Simulation summary

PBEsol run on silver orthothiophosphate (Pmn2_1) finished: cell volume V = 329.6 Å³, number of formula units Z = 2